Computed values

CuNiNb6 (#139)
functional: r²SCAN
magnetic moment: 0.00 μB per formula unit

BeNaN (#129)
functional: r²SCAN
magnetic moment: 0.00 μB per formula unit

AuSr2H3 (#164)
functional: r²SCAN
magnetic moment: 0.00 μB per formula unit

Pd5Mn (#65)
functional: WC
magnetic moment: 4.71 μB per formula unit